{"formula": "HfPdAu", "sg": "I4mm", "xc": "r²SCAN", "mean Bader charge (Hf) [e]": 1.86, "mean Bader charge (Pd) [e]": -0.82, "mean Bader charge (Au) [e]": -1.05}
{"formula": "Y3Co8Sn4", "sg": "P63mc", "xc": "r²SCAN", "mean Bader charge (Y) [e]": 1.63, "mean Bader charge (Co) [e]": -0.38, "mean Bader charge (Sn) [e]": -0.47}
{"formula": "Y2Cu2P3", "sg": "C2/m", "xc": "r²SCAN", "mean Bader charge (Y) [e]": 1.78, "mean Bader charge (Cu) [e]": 0.18, "mean Bader charge (P) [e]": -1.31}
{"formula": "Y2Mg3Cu9", "sg": "C222", "xc": "r²SCAN", "mean Bader charge (Y) [e]": 1.69, "mean Bader charge (Mg) [e]": 1.52, "mean Bader charge (Cu) [e]": -0.88}
{"formula": "TlAuI2Cl2", "sg": "C2/c", "xc": "r2SCAN+rVV10", "mean Bader charge (Tl) [e]": 0.72, "mean Bader charge (Au) [e]": 0.45, "mean Bader charge (I) [e]": -0.14, "mean Bader charge (Cl) [e]": -0.44}
{"formula": "Zr2Cr4Si5", "sg": "Ibam", "xc": "r²SCAN", "mean Bader charge (Zr) [e]": 1.41, "mean Bader charge (Cr) [e]": 0.48, "mean Bader charge (Si) [e]": -0.95}
{"formula": "LaCe2O4I", "sg": "P4/mmm", "xc": "r2SCAN+U", "mean Bader charge (La) [e]": 2.16, "mean Bader charge (Ce) [e]": 2.01, "mean Bader charge (O) [e]": -1.35, "mean Bader charge (I) [e]": -0.79}
{"formula": "(H3O)2SO4·6H2O", "sg": "Cc", "xc": "r2SCAN+rVV10", "mean Bader charge (H) [e]": 0.65, "mean Bader charge (S) [e]": 4.07, "mean Bader charge (O) [e]": -1.31}
{"formula": "CsYGeSe3", "sg": "P21/m", "xc": "r2SCAN+rVV10", "mean Bader charge (Cs) [e]": 0.80, "mean Bader charge (Y) [e]": 1.95, "mean Bader charge (Ge) [e]": 0.58, "mean Bader charge (Se) [e]": -1.11}
{"formula": "Pd5PtAg4", "sg": "P4/mmm", "xc": "r²SCAN", "mean Bader charge (Pd) [e]": -0.08, "mean Bader charge (Pt) [e]": -0.12, "mean Bader charge (Ag) [e]": 0.13}
{"formula": "CaZrTi2O7", "sg": "C2/c", "xc": "r²SCAN", "mean Bader charge (Ca) [e]": 1.61, "mean Bader charge (Zr) [e]": 2.69, "mean Bader charge (Ti) [e]": 2.34, "mean Bader charge (O) [e]": -1.28}
{"formula": "BaLaPt8B2", "sg": "P6/mmm", "xc": "r²SCAN", "mean Bader charge (Ba) [e]": 1.28, "mean Bader charge (La) [e]": 1.78, "mean Bader charge (Pt) [e]": -0.45, "mean Bader charge (B) [e]": 0.29}
{"formula": "SrLaAg2Ge2", "sg": "P-3m1", "xc": "r²SCAN", "mean Bader charge (Sr) [e]": 1.42, "mean Bader charge (La) [e]": 1.60, "mean Bader charge (Ag) [e]": -0.57, "mean Bader charge (Ge) [e]": -0.94}
{"formula": "Hf3Rh2CuGaAl2", "sg": "Amm2", "xc": "r²SCAN", "mean Bader charge (Hf) [e]": 1.61, "mean Bader charge (Rh) [e]": -2.31, "mean Bader charge (Cu) [e]": -2.01, "mean Bader charge (Ga) [e]": -0.36, "mean Bader charge (Al) [e]": 1.07}
{"formula": "Sc2Ni3Ge", "sg": "P63/mmc", "xc": "r²SCAN", "mean Bader charge (Sc) [e]": 1.51, "mean Bader charge (Ni) [e]": -0.77, "mean Bader charge (Ge) [e]": -0.73}
{"formula": "Ca2ScPt4Ga3", "sg": "P-4m2", "xc": "r²SCAN", "mean Bader charge (Ca) [e]": 1.45, "mean Bader charge (Sc) [e]": 1.59, "mean Bader charge (Pt) [e]": -1.36, "mean Bader charge (Ga) [e]": 0.32}